Calculated properties

At the r2SCAN+rVV10 level, Sb2Se (C2/m) shows an imaginary part of the dielectric constant due to interband transitions at 3 eV of 13 and an imaginary part of the dielectric constant due to interband transitions at 5 eV of 4.9.
At the DFT (r2SCAN) level, Pd6Au5Bi (Immm) shows an imaginary part of the dielectric constant due to interband transitions at 0.5 eV of 85, an imaginary part of the dielectric constant due to interband transitions at 0.75 eV of 53, an imaginary part of the dielectric constant due to interband transitions at 1 eV of 41, an imaginary part of the dielectric constant due to interband transitions at 1.25 eV of 32, an imaginary part of the dielectric constant due to interband transitions at 1.5 eV of 28 and an imaginary part of the dielectric constant due to interband transitions at 2 eV of 18.
According to DFT (r2SCAN), B2Mg2PtRh5 (P4/mbm) has an imaginary part of the dielectric constant due to interband transitions at 0.5 eV of 39, an imaginary part of the dielectric constant due to interband transitions at 0.75 eV of 32, an imaginary part of the dielectric constant due to interband transitions at 1 eV of 35, an imaginary part of the dielectric constant due to interband transitions at 1.25 eV of 38, an imaginary part of the dielectric constant due to interband transitions at 1.5 eV of 29 and an imaginary part of the dielectric constant due to interband transitions at 2 eV of 22.
At the r2SCAN+rVV10 level, Hg2SSe (P3m1) shows an imaginary part of the dielectric constant due to interband transitions at 3 eV of 5.7 and an imaginary part of the dielectric constant due to interband transitions at 5 eV of 4.7.